Calculated properties

Crystal & Space group & Case & Theory & Remark & Result & lab value \\
\hline
a-In$_{0.61}$Ga$_{0.32}$Zn$_{0.07}$O$_{1.465}$ & - & - & r²SCAN+rVV10 & a learned potential made the glass; this method failed its lab check; its conductivities tend to be low & Allen-Feldman thermal conductivity (600 K) 0.874 W/(m K) & - \\
La$_6$AuSe$_5$ & C2/m, #12 & - & r²SCAN+rVV10 & - & mean Bader basin volume (La) 23.4 Å³; mean Bader basin volume (Au) 37.6 Å³; mean Bader basin volume (Se) 32.8 Å³ & - \\
Sr4SnS5 & I4 & - & r²SCAN+rVV10 & - & energy above hull 24 meV/atom; cohesive energy 4.74 eV/atom; density 3.88 g/cm³; formation energy with spin-orbit coupling -2.072 eV/atom & - \\
Cu(001)/Ta$_2$C(01−11) interface & - & - & r²SCAN+rVV10 & - & work of separation 3.41 J/m²; work of adhesion (at most twice the metal's surface energy) 3.41 J/m²; contact angle 46 degrees; spacing 1.99 Å & - \\
K$_6$CdF$_8$ & Fm-3m, #225 & - & r²SCAN & - & energy above hull 3 meV/atom; cohesive energy 3.73 eV/atom; density 2.82 g/cm³ & - \\
Ca$_3$HfO$_5$ & C2/m, #12 & - & r²SCAN & - & density 4.79 g/cm³; energy above competing phases 72 meV/atom; cohesive energy 6.37 eV/atom & - \\
Co$_{87}$Nb$_{13}$ metallic glass & - & - & r²SCAN & a learned potential made the glass; some cells are partly ordered & density 8.91 g/cm³ & - \\
Cs2PuO2F4 & C2/m & - & r²SCAN+U & - & energy of formation -3.08 eV/atom & - \\
Y4Ru3Ag & P4/mmm & - & r²SCAN & - & reflectance (450 nm) 44 %; reflectance (550 nm) 48 %; reflectance (633 nm) 57 %; reflectance (650 nm) 58 % & - \\
Mo$_2$WMn$_6$Si$_3$ & C2/m, #12 & - & HISS & - & volume 11.6 Å³/atom & - \\
NaMo$_3$O$_4$(PO$_4$)$_3$ & P-1, #2 & - & r²SCAN+U & - & theoretical least direct gap 1.84 eV & - \\
rhombohedral CaUO$_4$ & - & - & r²SCAN & - & energy of formation -3.48 eV/atom & formation enthalpy -478.4 kcal/mol, or -3.458 eV/atom (298 K) \\
(3 1 -2)-oriented Y$_4$ZrN$_5$ surface & C2/m, #12 & - & r²SCAN & - & adsorption energy of whole NH3 in r2SCAN -0.67 eV & - \\
VMo & Imma & - & r²SCAN & - & volume 14.3 Å³/atom & - \\
GeRu$_2$O$_7$ & Pnma, #62 & - & r²SCAN+rVV10 & - & volume 11.0 Å³/atom & - \\
MgAg$_{2}$SiTe$_{4}$ & I$\bar{4}$2m & - & PBEsol & - & hole mass (harmonic mean over directions) 0.197 m_e; shear modulus (Hill average) 13.90 GPa; Young's modulus (Hill average) 37.91 GPa; elastic constant C11 58.85 GPa; elastic constant C12 41.57 GPa & - \\
(1 1 0)-oriented T2-phase Ta$_5$GeB$_2$ surface & - & - & r²SCAN & - & surface energy 3.14 J/m2 & - \\
(0 0 1)-oriented Hf$_6$AgC$_4$S$_4$ surface & P2/m, #10 & - & r²SCAN & - & surface energy 0.46 J/m2 & - \\
Ca2Eu(BO3)2 & C2/c & - & r²SCAN & the magnetic order is undecided & largest atomic moment 6.71 μB; magnetisation 0.61 T; lead of parallel spins over the best other order 0.0 meV per magnetic atom & - \\
LaYRu & P2$_1$/c, #14 & - & r²SCAN & - & resistivity times mean free path along worst axis 69.7 ×10⁻¹⁶ Ω m² & - \\
NbZn$_2$Ga & P4/mmm, #123 & Nb$_{Ga}^{0}$, 32-atom supercell, referenced to the pure elements & PET-MAD-S 1.6 (machine-learned potential) & - & defect formation energy 1.30 eV & - \\
TaSe2 & Fmm2 & -1% biaxial strain in the (010) plane & r²SCAN+D3(BJ) & - & lattice constant a 3.423 Å; lattice constant b 13.07 Å; lattice constant c 5.895 Å; density 8.539 g/cm³; mean distance to the nearest neighbour 2.581 Å; shortest distance from Se to its first shell of neighbours 2.581 Å & unstrained TaSe2 (2H, P63/mmc): density 8.66 g/cm³ \\
CaZrSe$_3$ & Pnma, #62 & - & r²SCAN+rVV10 shifted to the HSE06 gap & - & theoretical onset above band gap 0.59 eV; onset of direct absorption at 10 per μm 2.37 eV; direct absorption at 589 nm 8.4 per μm; efficiency of an ideal solar cell 0.5 μm thick by direct absorption 17.6 % & - \\
NaAlS2 & R-3m & - & r²SCAN & - & lowest optical phonon at the zone centre (negative if imaginary) -109.2 cm⁻¹; mean electronic relative permittivity 4.858; long-wavelength refractive index (mean over directions) 2.204 & - \\
Hf2N2Se & Immm & (100) surface, 7.1 Å film & r²SCAN & - & surface electron affinity 2.42 eV & - \\
YFe4Ge2 & P42/mnm & - & r²SCAN & - & electrons per atom (filled shells, Y 4d) 2.3; band centre from the Fermi level (filled shells, Y 4d) -2.39 eV; electrons per atom (filled shells, Fe 3d) 6.7; band centre from the Fermi level (filled shells, Fe 3d) -2.70 eV; electrons per atom (filled shells, Ge 4s) 1.4; band centre from the Fermi level (filled shells, Ge 4s) -9.43 eV & - \\
WAs$_6$O$_{12}$ & R-3, #148 & - & r²SCAN & - & net moment 0.00 μB/atom & - \\
Sc$_2$FeGa$_3$ & P6$_3$/mmc, #194 & - & r²SCAN & - & states at the Fermi level 0.62 per eV per atom & - \\
Fe$_3$NiP$_4$ & Pm, #6 & - & r²SCAN & - & magnetisation 0.20 T; spin polarisation at Fermi level 30 % & - \\
Sr$_2$Rh$_3$Ga$_5$ & Ibam, #72 & - & r²SCAN & - & electrons per atom (filled shells, Rh 4d) 8.5; band centre from the Fermi level (filled shells, Rh 4d) -2.23 eV; electrons per atom (filled shells, Ga 4s) 1.2; band centre from the Fermi level (filled shells, Ga 4s) -6.30 eV; electrons per atom (filled shells, Ga 4p) 2.2; band centre from the Fermi level (filled shells, Ga 4p) -2.71 eV & - \\
Cu$_2$HfTe$_3$ & C2/m, #12 & electrons & HSE06+SOC & - & Seebeck coefficient at 900 K (doping 1e+18 per cm³) -4 μV/K; Seebeck coefficient at 900 K (doping 1e+19 per cm³) -221 μV/K; Seebeck coefficient at 900 K (doping 1e+20 per cm³) -232 μV/K; Seebeck coefficient at 900 K (doping 1e+21 per cm³) -71 μV/K & - \\
ZnMn$_3$F$_8$ & C222, #21 & - & r²SCAN+U & - & isochoric specific heat at 298 K 0.685 J/(g K) & - \\